Computed values

formula  space group  method  result
Y3BiO6  R-3  DFT (r2SCAN)  conventional cell volume (hexagonal axes) 933.0 Å³; number of atoms in the cell 60
tetragonal In2PAs  P-4m2, tetragonal  GFN1-xTB (tight binding)  unit cell volume 109.0 Å³; number of formula units Z 1
NiBe3Cd4Sn8P16  I-4  DFT (r2SCAN)  unit cell volume 1450 Å³; number of atoms in the cell 64
monoclinic SnCoF8  C2, monoclinic  r²SCAN+U  conventional cell volume 246.4 Å³; number of atoms in the cell 20
orthorhombic Gd2NF3  Ibam, orthorhombic  DFT (r2SCAN)  unit cell volume 371.3 Å³; number of atoms in the cell 24
tetragonal In2GeS  I-42d, tetragonal  HSE06+D3  unit cell volume 427.7 Å³; number of formula units Z 4
HfTiC  R3m  DFT (PBE)  unit-cell volume (hexagonal axes, Z = 3) 133.6 Å³
orthorhombic HgCd4SeTe4  Imm2, orthorhombic  Stillinger-Weber (force field)  unit-cell volume 653.2 Å³; number of formula units Z 2; volume per atom 32.66 Å³
MgZn2SSe2  Imm2  DFT (PBEsol)  unit cell volume 269.5 Å³; number of formula units Z 2; volume per atom 22.46 Å³
Ti3MoZn2  Cmmm  SevenNet-0 (machine-learned potential)  unit cell volume (Z = 2) 189.0 Å³; volume per atom 15.75 Å³
Sr3Ru2O7  I4/mmm  CHGNet 0.3.0 (machine-learned potential)  conventional cell volume 325.3 Å³; number of formula units Z 2
Nb3Pt3SnGeSi2  Pm  rev-vdW-DF2  cell volume V (Z = 1) 174.6 Å³; volume per atom 17.46 Å³